Computed values

[r²SCAN] Na4O5Te (P-1): volume of the conventional unit cell (Z = 2) = 240.6 Å³, volume per atom = 12.03 Å³
[GGA-PBEsol] AgAl2LiSe8Sn2 (Imm2): volume of the conventional unit cell = 651.6 Å³, number of atoms in the cell = 28
[vdW-DF-cx] Tb2MgNi2 (P4/mbm): volume of the conventional unit cell = 195.3 Å³, number of atoms in the cell = 10
[r²SCAN] Ba10Ca6Sr (C2/m): volume of the conventional unit cell (Z = 2) = 1987 Å³, volume per atom = 58.45 Å³
[GGA-PBEsol] neodymium oxyselenide (Nd2O2Se) (P-3m1): volume of the conventional unit cell = 92.17 Å³, number of formula units Z = 1, volume per atom = 18.43 Å³
[GFN1-xTB (tight binding)] Ag7Nb (Im-3m): volume of the conventional unit cell (Z = 2) = 293.7 Å³, volume per atom = 18.35 Å³
[optPBE-vdW] As3P (P-3m1): volume of the conventional unit cell (8 atoms) = 206.0 Å³, volume per atom = 25.75 Å³
[PET-OMAD-S (machine-learned potential)] C3Si5 (Pm): volume of the conventional unit cell (8 atoms) = 98.93 Å³
[MACE-MPA-0 (machine-learned potential)] CCo3Ta8 (P422): volume of the conventional unit cell = 179.7 Å³, number of formula units Z = 1, volume per atom = 14.97 Å³
[LDA] Al4As5Ga (I-4m2): volume of the conventional unit cell = 446.4 Å³, number of formula units Z = 2, volume per atom = 22.32 Å³
[HISS] La4O (Pm-3m): volume of the conventional unit cell = 144.8 Å³, number of atoms in the cell = 5
[GGA-PBEsol] BaO2Sr (P4/mmm): volume of the conventional unit cell = 75.53 Å³, number of atoms in the cell = 4, volume per atom = 18.88 Å³
[r²SCAN] Al2Li2Pt (I4/mmm): volume of the conventional unit cell = 153.4 Å³, number of formula units Z = 2
[SCAN] KBiHf2O6 (Pmm2): volume of the conventional unit cell = 138.5 Å³, number of formula units Z = 1
[HSE] Zr3AuN (Pm-3m): volume of the conventional unit cell (Z = 1) = 87.11 Å³
[SevenNet-l3i5+D3(BJ) (machine-learned potential)] AsP2Sb (P1): volume of the conventional unit cell = 83.74 Å³, number of atoms in the cell = 4
[r²SCAN] AlCuHfNi (P-3m1): volume of the conventional unit cell = 116.7 Å³, number of atoms in the cell = 8, volume per atom = 14.59 Å³
[GGA-PBEsol] KLiNbO6Ta (R3): volume of the conventional unit cell (hexagonal axes) = 376.6 Å³, number of atoms in the cell = 30, volume per atom = 12.55 Å³
[r²SCAN] zinc-blende GeSi: volume of the conventional unit cell = 170.4 Å³, number of atoms in the cell = 8
[HSE] Ga4Sb2SeSn (I-4): volume of the conventional unit cell (Z = 2) = 449.0 Å³, volume per atom = 28.06 Å³
[r²SCAN] LiVN2 (Pna21): volume of the conventional unit cell = 179.2 Å³, number of atoms in the cell = 16
[r²SCAN+D3(BJ)-ATM] BaIn2Te4 (P4/nbm): volume of the conventional unit cell = 528.8 Å³, number of formula units Z = 2, volume per atom = 37.77 Å³
[r²SCAN] Fe3Co5 (Cmmm): volume of the conventional unit cell = 180.8 Å³, number of atoms in the cell = 16
[GGA-PBEsol] CoPd2Ni3 (C2): volume of the conventional unit cell (12 atoms) = 143.8 Å³, volume per atom = 11.98 Å³